Q: What does r2SCAN+rVV10 give for AuGeBi [C2]?
A: The interband ε2 (0.5 eV) is 32, the interband ε2 (0.75 eV) is 26, the interband ε2 (1 eV) is 25, the interband ε2 (1.25 eV) is 33, the interband ε2 (1.5 eV) is 51 and the interband ε2 (2 eV) is 35.

Q: What does r2SCAN give for La2MgIr4Sb3 (lanthanum magnesium iridium antimonide) [P-4m2]?
A: The interband ε2 (3 eV) is 12 and the interband ε2 (5 eV) is 8.2.

Q: What does r2SCAN give for CrN [I41md]?
A: The interband ε2 (3 eV) is 15 and the interband ε2 (5 eV) is 11.

Task: estimate the r2SCAN result for intermetallic SrY3Al8 [P3m1].
Answer: interband ε2 (0.5 eV) 82, interband ε2 (0.75 eV) 47, interband ε2 (1 eV) 31, interband ε2 (1.25 eV) 23, interband ε2 (1.5 eV) 20 and interband ε2 (2 eV) 25